Simulation summary

## Ba4Au (space group Pm-3m, No. 221)
DFT (r2SCAN) results
states at the Fermi level per eV per atom of its element (Ba 5d): 0.59
states at the Fermi level per eV per atom of its element (Au 5d): 0.023

## Ba3Fe2O6 (space group I4/mmm), (001) surface, ending in O over Ba
r²SCAN+U results
moment within spheres of topmost atoms (Fe): 3.69 μB

## CsLiIn2Cl8 (space group R-3, No. 148)
r²SCAN+rVV10 results
electron mass (in the ab plane): 0.60 m_e
electron mass (along c): 0.72 m_e

## Y4GeTe3 (space group Cmmm, No. 65)
hybrid DFT (HSE06) results
theoretical band gap: 0.0 eV

## BaMo2TeO9 (space group P21)
DFT (r2SCAN) results
elastic constant (C44): 35.0 GPa
elastic constant (C55): 27.5 GPa
elastic constant (C66): 25.9 GPa
elastic constant (C15): 0.3 GPa
elastic constant (C25): 3.7 GPa
elastic constant (C35): -1.8 GPa

## La3GaOS5 (space group Pnma, No. 62), at 600 K
DFT (r2SCAN) results
lattice thermal conductivity: 1.0 W/(m K)
isotopically pure lattice thermal conductivity: 1.0 W/(m K)
lattice thermal conductivity in 100 nm grains: 0.91 W/(m K)
lattice thermal diffusivity: 0.55 mm²/s
isochoric heat capacity: 1.84 MJ/(m³ K)
heat capacity weighted anharmonic linewidth percent of frequency: 5.4

## Zr2ZnSi (space group P4/mmm, No. 123)
MACE-MPA-0 (machine-learned potential) results
remark: without LO-TO splitting
highest zone-center phonon: 326 cm⁻¹

## MnCoZn4 (space group P4/mmm, No. 123), -2% uniaxial strain along [100]
DFT (PBEsol) results
lowest optical phonon at the zone centre (negative if imaginary): 84.52 cm⁻¹

## interstitial hydrogen at a graded SiO2/Si(001) interface, 1.69×10¹⁴ per cm²
DFT (r2SCAN) results
remark: another sort of site lies lower; energies inside the oxide are probably several eV too high; a lone dopant may differ; an idealized interface; this method failed its lab check
energy relative to the main interface site (as an interstitial, in the interior of Si): 0.40 eV
energy relative to the main interface site (as an interstitial, in the interface): 0.00 eV
energy relative to the main interface site (in place of O, in the interface): -0.27 eV
energy relative to the main interface site (as an interstitial, in the interior of SiO2): 0.99 eV

## Co2OsGe4 (space group I41/a), (211) surface, no spin
DFT (r2SCAN) results
work function: 4.6 eV

## SrSiO3 (space group Pm-3m, No. 221)
DFT (r2SCAN) results
mean Bader charge (Sr): 1.60 e
mean Bader charge (Si): 3.32 e
mean Bader charge (O): -1.64 e

## Cu2FeSnS4 (space group P-42m, No. 111)
DFT (r2SCAN) results
magnetic moment: 0.0 μB per atom

## PdZn/GaN (000-1) Schottky junction
DFT (r2SCAN) results
interface energy: 1.39 J/m²

## Rb2CuCrS4 (space group Fddd, No. 70)
r²SCAN+rVV10 results
mean Bader charge (Rb): 0.83 e
mean Bader charge (Cu): 0.55 e
mean Bader charge (Cr): 1.32 e
mean Bader charge (S): -0.88 e

## ZnInGaSeS3 (space group P1, No. 1)
DFT (r2SCAN) results
energy above hull: 12 meV/atom
cohesive energy: 3.42 eV/atom
density: 4.27 g/cm³

## PdTiO4 (space group Cmmm, No. 65)
DFT (r2SCAN) results
interband ε2 (0.5 eV): 0.04
interband ε2 (0.75 eV): 0.13
interband ε2 (1 eV): 0.67
interband ε2 (1.25 eV): 3.1
interband ε2 (1.5 eV): 1.8
interband ε2 (2 eV): 3.5

## Sc2Ni3Ru (space group P63/mmc, No. 194)
DFT (r2SCAN) results
log moment slope with log volume: 14.4
hydrostatic bulk modulus: 164 GPa

## Ca3ZnGa2 (space group Cmmm)
DFT (r2SCAN) results
remark: metallic, and in good metals electrons carry most of the heat
bulk over shear modulus: 1.53
longitudinal sound speed: 4.52 km/s
transverse sound speed: 2.67 km/s
mean sound speed: 2.96 km/s
Debye temperature: 304 K
minimum lattice thermal conductivity: 0.65 W/(m K)

## FePd5 (space group Cmmm, No. 65)
DFT (PBEsol) results
resistivity at 300 K (a): 4.5 μΩ cm
resistivity at 300 K (b): 5.7 μΩ cm
resistivity at 300 K (c): 5.5 μΩ cm

## La2CoPdO6 (space group R-3, No. 148)
r²SCAN+U results
magnetic moment: 0.0 μB per atom

## LaB3O6 (space group C2/c, No. 15), F dopant on an O site (FO), site 8f at 0.2 0.42 0.5
hybrid DFT (HSE06) results
transition level above valence band (+1/-1): 5.04 eV
transition level below conduction band (+1/-1): 2.36 eV

## Sc2RuCo (space group P4/mmm, No. 123)
PET-OMat-S (machine-learned potential) results
formation energy: -0.4 eV per atom

## HfZr2Ni2Pd2As4 (space group Pm, No. 6)
DFT (r2SCAN) results
formation energy: -0.9 eV per atom

## Pd(BF4)2 (space group C2/m, No. 12)
r²SCAN+rVV10 results
elastic constant (C44): 17.0 GPa
elastic constant (C55): 24.1 GPa
elastic constant (C66): 4.8 GPa
elastic constant (C15): -17.5 GPa
elastic constant (C25): -6.7 GPa
elastic constant (C35): -0.2 GPa

## Al2GeSe (space group I-42d, No. 122)
a model fitted to full electron-phonon transport (PBEsol, on bands fitted to HSE06's, with spin-orbit coupling) results
remark: not converged
best power factor with holes, as a mean over directions, by a model fitted to full matrix elements: 18 μW/(cm K²)

## (01-18) LaPaC2 surface (space group R-3m, No. 166)
DFT (r2SCAN) results
work function: 2.2 eV

## Ca2Rh2InSn3 (space group Cm, No. 8)
DFT (r2SCAN) results
colour CIELAB (L*): 73
colour CIELAB (a*): -2
colour CIELAB (b*): 3
colour CIELAB (C*): 3

## RhAs2 (space group P21/c, No. 14)
HSE06+SOC results
undoped conductivity over relaxation time (600 K): 0.019 ×10¹⁸ per Ω m s
undoped conductivity over relaxation time (900 K): 0.38 ×10¹⁸ per Ω m s

## Sn2O3 (space group R-3, No. 148)
r²SCAN+rVV10 results
mean phonon frequency (Sn): 173 cm-1
mean phonon frequency (O): 433 cm-1

## Nb2NiSn (space group P4/mmm, No. 123)
DFT (r2SCAN) results
states at Fermi level with spin-orbit coupling: 0.85 per eV per atom

## C2H8MnN10 (space group P21, No. 4)
r²SCAN+rVV10 results
distance to the next valence band of its spin: 0.00 eV

## Na2RhO3 (space group C2/m, No. 12)
DFT (r2SCAN) results
states at the Fermi level per eV per atom of its element (Rh 4d): 0.46
states at the Fermi level per eV per atom of its element (O 2p): 0.11